DFT results

According to r²SCAN, orthorhombic Mg3SeS2 in Immm, no. 71 has a rms displacement along one axis at 298 K (Mg) of 0.099 Å, a rms displacement along one axis at 298 K (Se) of 0.081 Å and a rms displacement along one axis at 298 K (S) of 0.083 Å.
At the r²SCAN shifted to the HSE06 gap level, cubic Zr3Pd3Bi4 in I-43d, no. 220 shows a direct absorption at 589 nm of 89 per μm and an efficiency of an ideal solar cell 0.5 μm thick by direct absorption of 21.1 %.
At the r²SCAN+U level, murdochite-type Ni6MnO8 shows a rms displacement along one axis at 298 K (Ni) of 0.062 Å, a rms displacement along one axis at 298 K (Mn) of 0.053 Å and a rms displacement along one axis at 298 K (O) of 0.067 Å.
According to r²SCAN+U, triclinic InAl2TiO6 in P-1, no. 2 (remark: the magnetic order is undecided) has a net moment of 0.10 μB/atom.
According to r²SCAN+rVV10, tetragonal Ba2Ag3BiSb4 in P-4m2, no. 115 has a field gradient Vzz (Ba) of -0.39 ×10²¹ V/m², a field gradient's asymmetry (Ba) of 0.46, a quadrupole coupling size (Ba) of 2.25 MHz, a highest NQR line (Ba) of 1.16 MHz, a field gradient Vzz (Bi) of -50.8 ×10²¹ V/m² and a field gradient's asymmetry (Bi) of 0.00.
According to r²SCAN+rVV10, C8H11ClOPtS in P-1 has an energy above hull of 206 meV/atom, a cohesive energy of 4.54 eV/atom, a density of 2.62 g/cm³ and a formation energy with spin-orbit coupling of -0.158 eV/atom.
According to r²SCAN+SOC, an yttrium-on-tin substitution in hexagonal Ni3Sn (on 1 of 6 sublattice sites) has a density of states within about 0.4 eV of the Fermi level of 0.836 states/eV per atom.
According to r²SCAN+rVV10, monoclinic BiSbTe3 in P2_1/m, no. 11 (temperature: 300) has a lattice thermal conductivity along c at 300 K by the Boltzmann equation in r2SCAN of 0.59 W/(m K). When BiSbTe3 (R-3m) is measured, the thermal conductivity is 1 W/(m K) (lattice part, p-type).
According to r²SCAN, tetragonal GdBi2O4Br in P4/mmm, no. 123 has a net moment of 0.00 μB/atom.
At the HSE level, silicon at a substitutional site paired with tin at a substitutional site in diamond (carbon) shows a metastable transition level above valence band (0/-1) of 4.85 eV and a metastable transition level below conduction band (0/-1) of 0.45 eV.
At the HSE level, rhombohedral GaCr3TiSe8 in R3m, no. 160 shows a calculated least direct gap of 1.14 eV.
At the r²SCAN+U level, monoclinic Mn2SnF8 in C2/m, no. 12 shows a net moment of 0.00 μB/atom.
According to r²SCAN, monoclinic Rb3Co(CN)6 (rubidium cobalticyanide) in P2_1/c, no. 14 has a highest polar longitudinal frequency of 2176 cm-1.
According to LDA, tetragonal TiZnMg2 in P4/mmm, no. 123 (remark: doubtful: it includes the strain energy of another functional's geometry) has an energy of formation of 0.03 eV/atom.
At the r²SCAN+rVV10 level, monoclinic C6H15N3O10P2 in P2_1, no. 4 shows a hole mass (along b) of 4.9 m_e and a hole mass (at 8° from c) of 25 m_e.
According to r²SCAN+SOC, electrons as charge carriers in trigonal YAlWO6 in P-31c, no. 163 has a highest power factor over relaxation time (with a coefficient of at least 100 microvolt per K, 300 K) of 4.6 ×10¹⁰ W/(m K² s).